Calculated properties

When fcc Cd is calculated with AM05, the unit cell volume is 83.02 Å³ and the number of atoms in the cell is 4.
When CaCu$_2$O$_3$ [Pmmn] is calculated with HSE06, the unit cell volume (Z = 2) is 148.5 Å³ and the volume per atom is 12.37 Å³.
When Ti$_3$MoC$_2$N$_2$ [P4mm] is calculated with SCAN, the unit cell volume (Z = 1) is 78.83 Å³.
We ran LDA on WCuPtNi [I-4m2] and found that its unit cell volume (8 atoms) is 101.6 Å³ and its volume per atom is 12.70 Å³.
When AgAcPH [P4/nmm] is calculated with SevenNet-0 (machine-learned potential), the unit cell volume is 150.2 Å³ and the number of formula units Z is 2.
When smithsonite (ZnCO$_3$) is calculated with MACE-MPA-0 (machine-learned potential), the unit cell volume (hexagonal axes) is 296.2 Å³, the number of atoms in the cell is 30 and the volume per atom is 9.872 Å³.
We ran HSE06 on TiMnRhGe [F-43m] and found that its unit cell volume (Z = 4) is 208.3 Å³ and its volume per atom is 13.02 Å³.
We ran r2SCAN on CaY2Si3O10 [P-1] and found that its unit cell volume is 398.4 Å³ and its number of formula units Z is 2.
We ran HSE06 on MgGa$_2$Te$_4$ [I-4] and found that its unit cell volume is 457.9 Å³ and its number of atoms in the cell is 14.
We ran r2SCAN on Pb$_2$CdS$_3$ [Immm] and found that its unit cell volume is 294.3 Å³ and its number of atoms in the cell is 12.
When TaNb$_9$ [P4/mmm] is calculated with r2SCAN, the unit cell volume is 179.7 Å³, the number of atoms in the cell is 10 and the volume per atom is 17.97 Å³.
We ran r2SCAN on PbSnTe$_2$ [P4/mmm] and found that its unit cell volume is 134.5 Å³ and its number of atoms in the cell is 4.